Simulation summary

compound; symmetry; theory; result
Cu3PSe4; Pmn21; r²SCAN+rVV10; "unit cell volume 321.6 Å³; number of atoms in the cell 16"
NiCrP; P-62m; SevenNet-0 (machine-learned potential); "cell volume V 103.2 Å³; number of formula units Z 3"